SiTe2O8 (P2); HSE; average volume per atom 12.5 Å3/atom
Zr3Ir2PdIn2Al (Amm2); r²SCAN; bulk modulus 148 GPa